Simulation summary

DFT (LDA) predicts that a nanosheet of Bi$_{2}$Te$_{3}$ (R3m) (2L) has an electron band mass of 0.07 mₑ.

DFT-r2SCAN predicts that Rb$_{3}$In$_{3}$RuO$_{8}$ (R-3m) has an electron band mass of 7.40 mₑ.